DFT results

Q: What does r2SCAN+rVV10 give for Ba1 S4 Ta2 [P212121, No. 19]?
A: The cell volume V (28 atoms) is 611.5 Å³.

Task: estimate the SevenNet-0 (machine-learned potential) result for Cu1 O2 Pt1 [P2/m, No. 10].
Answer: cell volume 98.61 Å³ and number of formula units Z 2

Task: estimate the DFT (r2SCAN) result for NaSrCaGeN3 [C2/m].
Answer: cell volume (Z = 4) 418.6 Å³

Task: estimate the PET-OMat-S (machine-learned potential) result for Ge1 Pd2 [P63/mmc, No. 194].
Answer: volume of the unit cell (6 atoms) 91.97 Å³